monoclinic Zn3Se2S (Cc), mobile holes (h⁺) by HSE06 + spin-orbit coupling -> Seebeck coefficient at 300 K (doping 1e+18 per cm³) 502 μV/K, Seebeck coefficient at 300 K (doping 1e+19 per cm³) 309 μV/K, Seebeck coefficient at 300 K (doping 1e+20 per cm³) 142 μV/K, Seebeck coefficient at 300 K (doping 1e+21 per cm³) 52 μV/K
Ti4O7 (C2/m) by r2SCAN+U -> Neel temperature 16 K, mean field temperature 29 K, Curie Weiss temperature -27 K, magnon bandwidth 17 meV, fastest magnon speed 7.1 km/s, slowest magnon speed 1.6 km/s [experimental value: Ti4O7 (P-1): Curie-Weiss temperature = -28.84 K (single crystal, Curie-Weiss fit with temperature-independent term, above the transition up to 500 K, magnetic susceptibility)]
Fm-3m HfN(100) on F-43m HoNiSb(100) by r2SCAN+rVV10 with HSE06 band edges (remark: this method failed a lab check: a barrier's change between two metals on one substrate; 4f levels left out) -> electron barrier -0.0187 eV, hole barrier 0.433 eV
orthorhombic BaIrGe2 (Cmcm) by r2SCAN -> computed band gap with spin-orbit coupling 0.00 eV
tetragonal Sn3Te (001) surface (P4/mmm) by r2SCAN+rVV10 -> work function 4.35 eV
monoclinic In7GaP8 (Cm), S substituting for P (S_P) (site 5 of 8), 1 in 16 by PBEsol -> computed widest gap near the Fermi level 0.338 eV, computed gap between filled and empty levels 0.000 eV
tetragonal LiSrN (100) surface (P4_2/mmc), half a layer of Sr2N termination above Li2N, from the bulk band edges by HSE06 -> surface ionization energy 2.19 eV
orthorhombic La2Mg4CoCu (100) surface (Amm2), half a layer of LaCo termination above Mg by r2SCAN -> tensile surface stress averaged over directions 0.9 N/m
Fm-3m Co(111) on P63/mmc BN(0001) by r2SCAN+rVV10 with HSE06 band edges (remark: this method failed a lab check: a barrier's change between two metals on one substrate) -> electron barrier 2.37 eV, hole barrier 3.15 eV
orthorhombic RbKS (Pnma) by r2SCAN+rVV10 -> nearest neighbours (K–S) 3.11 Å, nearest neighbours (Rb–S) 3.36 Å
hexagonal BaPd2Al (P6_3/mmc) by r2SCAN -> quadrupole coupling size (Pd) 121 MHz, highest NQR line (Pd) 36.4 MHz, field gradient Vzz (Al) 3.24 ×10²¹ V/m², field gradient's asymmetry (Al) 0.00, quadrupole coupling size (Al) 11.5 MHz, highest NQR line (Al) 3.44 MHz
tetragonal Sr2ZrPt4Sn3 (P-4m2) by r2SCAN -> permittivity at 633 nm (ε1) -1.6, permittivity at 633 nm (ε2) 9.9
rutile tin(IV) oxide, temperature: 1200 by PET-MAD corrected by r2SCAN -> difference between the largest and the smallest expansion along the cell's axes, from 300 K to 1200 K, in dynamics under a potential corrected by DFT 0.4 10⁻⁶/K, size of the mean linear thermal expansion from 300 to 1200 K 6.5 10⁻⁶/K
silver(111) bonded to SrO-ended cubic perovskite-structured strontium titanate (001) by r2SCAN+rVV10 with HSE06 band edges -> electron barrier 1.46 eV
GaOCl (Pmmn) by evGW@r2SCAN -> computed band gap 6.88 eV
YFeF6 (C2/m) by r2SCAN+U+rVV10 -> hole mass (along b) 3.2 m_e
monoclinic RbNp2SbS8 (Cm) by r2SCAN+rVV10 -> electron density of states mass 6.7 m_e, effective density of conduction states at 300 K 4.4e+20 per cm³, distance to the next conduction band of its spin 0.11 eV, distance to the conduction bottom of the other spin 1.00 eV, hole mass 0.96 m_e, hole density of states mass 1.0 m_e
monoclinic Ca2LaPaN4 (P2/m) by r2SCAN -> computed least direct gap 1.48 eV, computed band gap with spin-orbit coupling 1.29 eV
tetragonal RbK4CuO2Se (P4/mmm) by r2SCAN+rVV10 -> electron density of states mass 2.3 m_e, effective density of conduction states at 300 K 9e+19 per cm³, distance to the next conduction band 1.59 eV, hole mass 5.1 m_e, hole density of states mass 10 m_e, effective density of valence states at 300 K 8.2e+20 per cm³
Ta2Ni5 (Ibam), (010) surface, 10.9 Å film by PET-OMat-S (machine-learned potential) -> surface energy 2.32 J/m2
tetragonal CoSn4 (P4/mmm) by r2SCAN -> electrons per atom (filled shells, Co 3d) 8.0, band centre from the Fermi level (filled shells, Co 3d) -1.73 eV, electrons per atom (filled shells, Sn 5s) 1.5, band centre from the Fermi level (filled shells, Sn 5s) -7.42 eV, electrons per atom (filled shells, Sn 5p) 2.6, band centre from the Fermi level (filled shells, Sn 5p) -3.47 eV
orthorhombic NaBi3O4At2 (Amm2) by r2SCAN shifted to the HSE06 gap -> refractive index at long wavelengths 2.54, electronic permittivity 6.45, refractive index at 589 nm 2.80, birefringence at long wavelengths 0.184, birefringence at 589 nm 0.311, onset of direct absorption at 1 per μm 2.35 eV
tetragonal VTaGe (I4/mmm), on the lattice of HfTaGe by r2SCAN -> density of states within about 0.2 eV of the Fermi level 0.836 states/eV per atom, spin polarisation near the Fermi level 39.26 %, largest spin moment on one atom 2.176 μB
triclinic C2H8Ag2ClN5O3S2 (P-1) by r2SCAN+rVV10 -> mean Bader charge (Ag) 0.46 e, mean Bader charge (C) 1.12 e, mean Bader charge (O) -0.59 e, mean Bader charge (N) -0.88 e, mean Bader charge (H) 0.50 e, mean Bader charge (S) -0.16 e
trigonal HgGeS (P3m1) by r2SCAN+rVV10 -> bulk modulus 25 GPa
cubic Pa3PuO8 (Pm-3m) by r2SCAN -> site moments (Pa) 0.50 μB, site moments (Pu) 4.45 μB
rhombohedral SrRhF6 (R-3) by r2SCAN -> effective density of valence states at 300 K 6.7e+20 per cm³, distance to the next valence band of its spin 0.03 eV, distance to the valence top of the other spin 0.28 eV
cubic Y3Ru3InGa8 (Pm-3m) by r2SCAN -> field gradient Vzz (Y) 8.31 ×10²¹ V/m², field gradient's asymmetry (Y) 0.00, field gradient Vzz (Ru) 3.01 ×10²¹ V/m², field gradient's asymmetry (Ru) 0.00, quadrupole coupling size (Ru) 33.4 MHz, highest NQR line (Ru) 10.0 MHz
triclinic Mg2Nb2O7 (P-1) by r2SCAN + spin-orbit coupling -> valence spin splitting 0.00 meV, valence spin splitting coefficient α 0.00 eV Å, conduction spin splitting 0.00 meV, conduction spin splitting coefficient α 0.00 eV Å
orthorhombic DyAsSe (Pnma), at 300 K by r2SCAN -> cubic forces at classical thermal displacements percent of harmonic 17, four phonon percent of heat carrying phonons scattering 8, tunnelling percent of conductivity 2
trigonal AgAsTeO6 (P-31c), CB electrons by r2SCAN + spin-orbit coupling (remark: The undoped crystal's own electrons and holes change the coefficient by 10 μV/K or more up to 10¹⁸ per cm³ at 900 K, and the second set's often at heavier doping and lower temperature too. Those values hang on the gap, and on giving electrons and holes the same relaxation time. r2SCAN usually makes a gap too narrow. HSE06 gives these bands a gap of 2.06 eV) -> highest power factor over relaxation time (300 K) 2.5 ×10¹⁰ W/(m K² s), highest power factor over relaxation time (600 K) 7.0 ×10¹⁰ W/(m K² s), highest power factor over relaxation time (900 K) 13 ×10¹⁰ W/(m K² s)
triclinic Sc11Nb3O24 (P1), N substituting for O (N_O), site 1a at 0.59 0.66 0.62 by HSE06 -> transition level above valence band (+3/+2) 1.48 eV, transition level below conduction band (+3/+2) 3.32 eV